Compound & Symmetry & Functional & Result \\
\hline
Cd$_3$ZnSe$_4$ & Pm & DFT (LDA) & unit cell volume 208.6 Å³; number of formula units Z 1; volume per atom 26.07 Å³ \\
Ba$_4$PI$_2$Br$_3$ & Cm & DFT-PBEsol & unit cell volume (Z = 2) 820.6 Å³ \\
Mg$_2$HgO$_3$ & P4$_2$/mmc & DFT-HSE06 & unit cell volume (Z = 2) 202.6 Å³; volume per atom 16.88 Å³ \\
VTaGe$_4$ & P$\bar{1}$ & optB88-vdW & unit cell volume (6 atoms) 97.56 Å³ \\